{"formula": "CaMn(HAsO4)2·2H2O", "sg": "P-1", "xc": "r²SCAN+U+rVV10", "distance to the convex hull [meV per atom]": 10, "calculated density [g cm⁻³]": 3.18, "experiment": "density = 3.05 g/cm³ (fluckite, measured specific gravity)"}
{"formula": "Ba3Sc2MoO9", "sg": "P-3m1", "xc": "r2SCAN", "distance to the convex hull [meV per atom]": 0.0, "atomisation energy per atom [eV per atom]": 6.27, "calculated density [g cm⁻³]": 5.88}
{"formula": "nowackiite (Cu₆Zn₃As₄S₁₂)", "xc": "r2SCAN", "distance to the convex hull [meV per atom]": 32, "atomisation energy per atom [eV per atom]": 3.42, "calculated density [g cm⁻³]": 4.40, "experiment": "density = 4.3 g/cm³ (nowackiite, single crystal, calculated from cell, X-ray)"}
{"formula": "NaLi3Pb2O6", "sg": "C2/m", "xc": "r2SCAN", "distance to the convex hull [meV per atom]": 16, "atomisation energy per atom [eV per atom]": 3.92, "calculated density [g cm⁻³]": 6.68, "ΔE_f with SOC [eV per atom]": -1.506}
{"formula": "CsNa₂AlSb₂", "sg": "Ibam, orthorhombic", "xc": "r²SCAN+rVV10", "distance to the convex hull [meV per atom]": 65, "atomisation energy per atom [eV per atom]": 2.57, "calculated density [g cm⁻³]": 3.69, "ΔE_f with SOC [eV per atom]": -0.503}
{"formula": "LaIn2AlSe6", "sg": "C2/c", "xc": "r²SCAN+rVV10", "distance to the convex hull [meV per atom]": 103, "atomisation energy per atom [eV per atom]": 4.03, "calculated density [g cm⁻³]": 5.10}
{"formula": "Zn₂Al₃CrO₈", "sg": "R3̄m, rhombohedral", "xc": "r²SCAN+U", "distance to the convex hull [meV per atom]": 2, "calculated density [g cm⁻³]": 4.82}
{"formula": "Ba2Ca3Au2", "sg": "C2/m", "xc": "r2SCAN", "distance to the convex hull [meV per atom]": 36, "atomisation energy per atom [eV per atom]": 2.96, "calculated density [g cm⁻³]": 5.06, "ΔE_f with SOC [eV per atom]": -0.515}